Computed values

Crystal & Space group & Theory & Spin-only magnetisation [T] \\
\hline
V2CoAl & I4/mmm & r2SCAN with spin–orbit coupling & 0.18 \\
HfSe6V2 & C2/m & r2SCAN with spin–orbit coupling & 0.13 \\
As2CaCo2 & I4/mmm & r2SCAN with spin–orbit coupling & 0.24 \\
CeCl8MnNa2 & P2/m & r2SCAN with spin–orbit coupling & 0.19 \\